formula; symmetry; functional; result
HgMg4PbSe4Te2; #8; r2SCAN; "volume of the conventional unit cell 735.7 Å³; number of atoms in the cell 24"
B1 FK; -; r2SCAN+rVV10; unit cell volume (8 atoms) 147.1 Å³
yttrium nickel germanide (YNi2Ge2); #69; PET-OMat-S (machine-learned potential); "unit cell volume 323.2 Å³; number of formula units Z 4"
strontium silver arsenide (SrAg2As2); #139; r2SCAN; "conventional cell volume 222.5 Å³; number of atoms in the cell 10"
titanium yttrium tantalum oxide (TiYTa2O8); #5; PBEsol; "volume of the unit cell 269.2 Å³; number of formula units Z 2"
HfNbV2C4; Cmmm; PBEsol; "unit cell volume 164.5 Å³; number of formula units Z 2"
Ba39TcBi16O16; Fmm2; r2SCAN+rVV10; conventional cell volume (288 atoms) 9683 Å³
TaWMo4; Cmmm; PET-OMat-S (machine-learned potential); "conventional cell volume 194.3 Å³; number of atoms in the cell 12"
lithium indium nitride (Li6InN3); #9; r2SCAN; unit cell volume (Z = 8) 775.2 Å³
sodium calcium scandium oxide (NaCaScO3); #12; r2SCAN; cell volume V (24 atoms) 295.2 Å³
potassium tantalum niobium oxide (K3TaNb2O9); #8; SevenNet-0 (machine-learned potential); "unit-cell volume 404.2 Å³; number of atoms in the cell 30; volume per atom 13.47 Å³"
ZnHgPb2O6; R3; SevenNet-l3i5+D3(BJ) (machine-learned potential); "cell volume (hexagonal axes) 409.4 Å³; number of formula units Z 3"